DFT results

## AcLaLi2Si2 (P-3m1, #164)
HSE06 results
calculated E_gap with SO coupling: 0.00 eV

## Hf2YN3 (P-3m1, #164)
PBEsol with spin–orbit coupling results
EPC constant λ: 0.53
Σλ_ν/λ for the three lowest phonon branches (ν = 1–3): 18 %
superconducting T_c: 2.8 K
T_c (anisotropic): 2.9 K
McMillan T_c: 3.3 K
critical temperature T_c estimated with the Allen–Dynes equation: 3.4 K

## SnIn2O5 (Cmcm, #63), hole carriers
r2SCAN with spin–orbit coupling results
Seebeck coefficient S at T = 900 K and doping concentration 1e+18 cm⁻³: 836 μV/K
Seebeck coefficient S at T = 900 K and doping concentration 1e+19 cm⁻³: 637 μV/K
Seebeck coefficient S at T = 900 K and doping concentration 1e+20 cm⁻³: 439 μV/K
Seebeck coefficient S at T = 900 K and doping concentration 1e+21 cm⁻³: 242 μV/K

## monolayer WTeSe stacked on monolayer HfNBr
r2SCAN+rVV10 with HSE06 band edges results
E_c(WTeSe) - E_c(HfNBr): 0.139 eV

## defect chalcopyrite HgGa2S4 (I-4)
r2SCAN results
elastic shear modulus: 23 GPa
tensile modulus: 59 GPa

## Sc3Se2SF3 (R32, #155)
r2SCAN+SOC results
formation energy from the elements: -2.85 eV/atom

## Al2CaSi2O8 (P-1, #2)
r2SCAN results
energy above the hull (EAH): 19 meV/atom
atomization energy per atom: 6.41 eV/atom
density: 2.71 g/cm3
observed: Al2CaSi2O8 (anorthite, triclinic, P-1): density = 2.76 g/cm³

## HfNCl on Mo0.5W0.5Te2
r2SCAN+rVV10 with HSE06 band edges results
E_c(HfNCl) - E_c(Mo0.5W0.5Te2): -0.539 eV

## PuScNa2S4 (P2/m, #10)
r2SCAN results
electron band mass: 9.00 mₑ

## Al6N5P (P31m), -2.4% biaxial strain in the (0001) plane
DD-PBE0 results
calculated E_g^dir: 4.698 eV

## GaTlSiO4 (P31c, #159)
r2SCAN results
m_h* (ab plane): 4.5 mₑ
hole mass parallel to the c-axis: 1.4 mₑ

## UAc2O6 (Immm, #71)
r2SCAN results
energy above the hull (EAH): 0.0 meV/atom
atomization energy per atom: 6.90 eV/atom
density: 9.58 g/cm3
ΔE_f with SOC: -3.639 eV/atom

## Pd2BiLiO4 (P4/nmm, #129), hole carriers
r2SCAN with spin–orbit coupling results
remark: The undoped crystal's own electrons and holes change the coefficient by 10 μV/K or more up to 10¹⁸ per cm³ at 600 K and up to 10¹⁹ at 900 K, and the second set's often at heavier doping and lower temperature too. Those values, of which some even have their sign reversed, hang on the gap, and on giving electrons and holes the same relaxation time. r2SCAN usually makes a gap too narrow. HSE06 gives these bands a gap of 1.66 eV
maximum S²σ/τ at room temperature: 3.8 ×10¹⁰ W/(m K² s)
maximum S²σ/τ at 600 K: 10 ×10¹⁰ W/(m K² s)
maximum S²σ/τ at 900 K: 18 ×10¹⁰ W/(m K² s)

## FeCoNiIr (Pmmm)
r2SCAN results
magnitude of m_s(Fe) with SOC: 3.15 μ_B
magnitude of m_s(Co) with SOC: 1.99 μ_B
magnitude of m_s(Ni) with SOC: 0.69 μ_B
magnitude of m_s(Ir) with SOC: 0.62 μ_B
net spin magnetic moment including spin–orbit interaction: 6.19 μB per formula unit

## CsS2IO8 (C2/m)
r2SCAN results
volume per atom: 18.9 Å³/atom

## Fe2B (I4/mcm, #140)
PBEsol results
formation energy from the elements: -0.37 eV/atom
observed: formation enthalpy = -71 kJ/mol

## Re2N(0001) surface (P63/mmc, #194), outermost layer half a layer of N, subsurface Re
r2SCAN results
WF: 5.79 eV

## SrCaMgSbAs (Cmc21), at 300 K
r2SCAN+rVV10 results
frequency at which the normalised accumulated lattice thermal conductivity reaches 50%: 44 cm⁻¹
frequency at which the normalised accumulated lattice thermal conductivity reaches 90%: 115 cm⁻¹

## MnCr3(PO4)4 (Pm)
r2SCAN+U results
energy above the hull (EAH): 28 meV/atom
density: 3.76 g/cm3

## Sn2Au3Yb2 (R-3m, #166)
r2SCAN results
width of the photon-energy range with hyperbolic dispersion: 0.00 eV
average imaginary part of the interband relative permittivity (800–2500 nm): 47

## GaMgCa (Pnma, #62)
r2SCAN results
mean Ca Bader volume: 16.0 Å³
mean Mg Bader volume: 9.9 Å³
mean Ga Bader volume: 47.3 Å³

## B-Ta2O5, point defect Mg_Ta
r2SCAN with HSE06 band edges results
unpaired electron number in the q = +2 state: 1
unpaired electron number in the q = +1 state: 0.00
unpaired electron number in the q = 0 state: 1
unpaired electron number in the q = -1 state: 0.00
unpaired electron number in the q = -3 state: 0.00

## MnYO3 (P63cm, #185), T/K = 300
r2SCAN+U results
intragranular κ_lat along the a axis (grain size 100 nm): 4.8 W/mK
intragrain lattice thermal conductivity along b for a grain size of 100 nm: 4.8 W/mK
κ_L ∥ c (within one 100 nm grain): 6.8 W/mK

## LuMg (100) grown on TaP (001)
r2SCAN+rVV10 results
contact potential: -1.31 eV